Simulation summary

M-type LuO4Ta was studied in HSE06+BSE (remark: doubtful), where its binding energy of the first direct exciton equals 0.809 eV, its photon energy of the first optically allowed exciton resonance equals 5.379 eV and its RI at 589 nm (incl. excitons) equals 2.182.
Within HSE06+BSE, CsSrH2F (P4/mmm) (+3% biaxial strain in the (001) plane) is found to have a binding energy of the first direct exciton of 0.786 eV, a photon energy of the first optically allowed exciton resonance of 3.057 eV and a RI at 589 nm (incl. excitons) of 1.930.